Computed values

[HSE06 hybrid DFT] Li2In2SiSe6 [Cc]: volume of the conventional unit cell = 1142 Å³, number of formula units Z = 4, volume per atom = 25.95 Å³
[PET-MAD-S 1.6+D3(BJ) (machine-learned potential)] CsAgSeF6 [P312]: volume of the unit cell = 189.9 Å³, number of formula units Z = 1
[r2SCAN+rVV10] orthorhombic CaTiO3: unit cell volume (20 atoms) = 221.0 Å³
[GGA-PBEsol] HfZr2TaN4 [P2/m]: unit cell volume (Z = 1) = 90.57 Å³
[GGA-PBEsol] IrFe8 [I4/mmm] (remark: doubtful): volume of the conventional unit cell = 191.9 Å³, number of formula units Z = 2
[PBEsol+U] Cs2NpBr6 [Fm-3m] (remark: not the ground state): unit cell volume (36 atoms) = 1329 Å³
[PET-MAD-S 1.6+D3(BJ) (machine-learned potential)] ordered Rb2Se0.75S0.25 [Pm-3m]: cell volume V (12 atoms) = 492.7 Å³
[r2SCAN+rVV10] CuSn3As5 [C2/c]: volume of the unit cell (Z = 16) = 3861 Å³